Computed values

Calculations on a selenium-on-bismuth substitution (SeBi) in Ba4 Bi1 O1 P1 (No. 107) (1 in every 5 substituted) with MACE-MPA-0 (machine-learned potential) yield a substitution energy of -1.18 eV. With HSE06, we obtain for Li on Zn's site next to a vacancy of O in wurtzite ZnO (P63mc) (remark: Li_Zn probably holds its hole too weakly here) an E_bind (isolated defects minus complex) for EF at midgap of 1.39 eV and an E_bind (isolated defects minus complex) for EF at the CBM of 0.21 eV. Calculations on O6 Pd1 Sb2 (No. 162) with r²SCAN yield an ab-plane hole mass of 9.6 m₀ and a hole effective mass along [001] of 7.0 m₀. With r²SCAN, we obtain for a (001) slab of Ge2 Pd2 Y1 (No. 139) (Y termination above Ge and, on the other side, Ge termination above 2 Pd) a mean specific surface energy of 1.35 J/m^2 and an average of the principal surface stresses (mean of both faces, tension positive) of 0.6 N/m. Calculations on Ni3 Pd2 V1 (No. 65) with r2SCAN + SOC yield a m_orb(Pd) for M ∥ b of 0.002 μB and a m_orb(Pd) for M ∥ c of 0.002 μB. Calculations on Na3 O15 Si6 Y1 (No. 12) with HSE06 yield a calculated direct band gap of 6.58 eV and a calculated band gap in the presence of spin-orbit coupling of 6.51 eV. With PBEsol+D3(BJ), we obtain for C6H2F4 (No. 14) (remark: doubtful: it includes the strain energy of another functional's geometry) a formation energy from the elements of -0.63 eV per atom. With r2SCAN with HSE06 band edges, we obtain for the AlGaAs2(110)–Zr2Pd interface (remark: this method failed its lab check) an electron barrier height of 0.59 eV and a hole barrier height of 1.15 eV. With r²SCAN, we obtain for Ag7BiF12 (R-3) a worst-axis ρ0λ of 180 ×10⁻¹⁶ Ω m² and a spin polarization of the current of -100 %. With r²SCAN, we obtain for a neutral aluminum vacancy (VAl) in D022 TiAl3 (No. 139) (Wyckoff position 2b (0, 0, 0.5), in the Al-rich limit) a formation energy before geometry optimization of 2.59 eV. Calculations on positive charge carriers (holes) in B4 H16 Li1 Y1 (No. 111) with HSE06 + SOC yield a Seebeck coefficient S at T = 300 K and doping concentration 1e+18 cm⁻³ of 665 μV/K, a Seebeck coefficient S at T = 300 K and doping concentration 1e+19 cm⁻³ of 467 μV/K, a Seebeck coefficient S at T = 300 K and doping concentration 1e+20 cm⁻³ of 274 μV/K and a Seebeck coefficient S at T = 300 K and doping concentration 1e+21 cm⁻³ of 109 μV/K. With r2SCAN+rVV10, we obtain for CsPbPuI6 (P312) a calculated bandgap energy of 1.05 eV. Calculations on RbNaNiO2 (C2/m) with r²SCAN yield a maximum site-projected spin moment of 1.380 μB. Calculations on FePt (Pmma) with r²SCAN yield a worst-axis ρ0λ of 12.2 ×10⁻¹⁶ Ω m² and a spin polarization of the current of 57 %. Calculations on Y2Pd9Ag (P4/mmm) with r²SCAN yield a calculated bandgap energy of 0.00 eV. With r²SCAN, we obtain for As2 Hf1 (No. 129) an average QTAIM atomic volume of Hf of 13.5 Å3 and an average QTAIM atomic volume of As of 21.5 Å3. With HSE06 with spin-orbit coupling where it matters, over all directions, we obtain for As1 Cu1 Ge1 S1 (No. 29) (carriers: electrons) a CBM effective mass of 0.46 m₀. Calculations on Fe3 Ta2 Ti1 (No. 123) with r²SCAN (remark: doubtful) yield an electronic DOS in a window of about ±0.2 eV centered on the Fermi energy of 0.598 states/eV per atom, a spin polarization P close to the Fermi level of 50.03 %, a maximum site-projected spin moment of 1.530 μB and a μ_orb of the most magnetic element of 0.024 μB. Calculations on Ge1 Se4 Sn1 (No. 112) with r2SCAN+rVV10 yield an average on-site IFC (Sn) of 187 N/m, an average on-site IFC (Ge) of 216 N/m and an average on-site IFC (Se) of 117 N/m. With PBEsol+DMFT, we obtain for Cl2 Cr1 (No. 4) a largest long-lived d-shell local moment in the paramagnetic state of 3.961 μB and a highest instantaneous on-site magnetic moment of the d electrons of 4.013 μB. With HSE06, we obtain for Hg1 Te2 Zn1 (No. 122) a formation energy from the elements of -0.45 eV per atom. With r²SCAN, we obtain for Pd1 Rh2 Sn4 (No. 12) a tin 5p occupation number per atom of 2.4 and a band center ε_5p − EF of occupied Sn states of -3.14 eV. Calculations on K1 Li1 Pu2 Te4 (No. 63) with r2SCAN+rVV10 yield a potassium 3p occupation number per atom of 6.0, a band center ε_3p − E_VBM of occupied K states of -13.93 eV, a plutonium 6d occupation number per atom of 2.1, a plutonium 5f occupation number per atom of 5.3, a band center ε_5f − E_VBM of occupied Pu states of -0.85 eV and a tellurium 5s occupation number per atom of 1.6. Calculations on C4 Cu1 Ta5 (No. 194) with r²SCAN yield a magnetic moment of 0.00 μB/atom.